At the r2SCAN level, HfMoO4 (space group Cmmm) shows a cell volume of 144.4 Å³ and a number of formula units Z of 2.
According to MACE-MPA-0 (machine-learned potential), Li4OBrCl (space group Cmcm) has a cell volume of 411.6 Å³ and a number of formula units Z of 4.
At the r2SCAN level, HfSe (space group P-6m2) shows a cell volume (Z = 1) of 38.66 Å³.
According to MACE-MPA-0+D3(BJ) (machine-learned potential), InGa2Al3As6 (space group P3m1) has a cell volume (Z = 1) of 285.0 Å³.
At the r2SCAN level, Y2PaBH4 (space group R3m) shows a cell volume (hexagonal axes, Z = 3) of 329.3 Å³ and a volume per atom of 13.72 Å³.
At the r2SCAN level, NiCoAl (space group Cmcm) shows a cell volume of 137.8 Å³, a number of formula units Z of 4 and a volume per atom of 11.48 Å³.
At the SevenNet-0 (machine-learned potential) level, RuIr (space group P-6m2) shows a cell volume (Z = 4) of 114.1 Å³.
According to r2SCAN+D4, AgSO4 (space group I-4) has a cell volume (Z = 2) of 157.3 Å³.
At the r2SCAN+rVV10 level, RbSnVSe4 (space group P21) shows a cell volume (Z = 2) of 424.1 Å³.
According to r2SCAN, CaFe2P2 (space group I4/mmm) has a cell volume of 144.1 Å³ and a number of formula units Z of 2.
At the r2SCAN level, PdPtZn (space group Cmmm) shows a cell volume of 172.2 Å³, a number of formula units Z of 4 and a volume per atom of 14.35 Å³.
According to HSE06, In4N2PAs (space group I-4) has a cell volume (16 atoms) of 325.9 Å³.